At the r2SCAN+rVV10 level, C16H12ClNO3 (No. 2) shows a field gradient Vzz (N) of -6.02 ×10²¹ V/m², a field gradient's asymmetry (N) of 0.31, a quadrupole coupling size (N) of 2.98 MHz, a highest NQR line (N) of 2.46 MHz, a field gradient Vzz (Cl) of 34.4 ×10²¹ V/m² and a field gradient's asymmetry (Cl) of 0.16.